First-principles data

Task: estimate the DFT (r2SCAN) result for MnRuP in Pnma.
Answer: Mn 3d PDOS at EF (states/eV/Mn atom) 0.057, Ru 4d PDOS at EF (states/eV/Ru atom) 0.067 and P 3p PDOS at EF (states/eV/P atom) 0.024

Q: What does MACE-MPA-0 (machine-learned potential) give for CaScAu2Ge2 in P-3m1?
A: The second-order elastic constant C44 is 30.12 GPa, the Poisson's ratio (Voigt–Reuss–Hill average) is 0.289, the isotropic aggregate VP is 3.721 km s⁻¹, the transverse elastic wave velocity in the polycrystal is 2.026 km s⁻¹ and the Debye temperature from elastic wave velocities is 246.3 K.

Task: estimate the r²SCAN+rVV10 result for zinc-blende MgSe in F-43m.
Answer: calculated bandgap energy 3.3 eV
In experiments on it, the band gap is 4.0 eV (zincblende).

Task: estimate the DFT (r2SCAN) result for NiPd in Cmcm.
Answer: ρ × λ (worst axis) 11.2 ×10⁻¹⁶ Ω m² and transport spin polarisation 46 %